r²SCAN run on thallium silver fluoride TlAgF4 (space group I4_1/a) finished: magnetic moment = 0.00 μB/formula unit
r2SCAN+rVV10 run on KBaNbS4 (space group Pnma) finished: total spin moment = 0.00 μB per formula unit
r2SCAN-L run on vanadium disulfide (VS2) (space group Fmm2) (remark: other calculations of this phase find no net moment) finished: magnetic moment per formula unit = 0.94 μB
r2SCAN+rVV10 run on Mn2VS3 (space group P-6m2) finished: magnetic moment per formula unit = 0.00 μB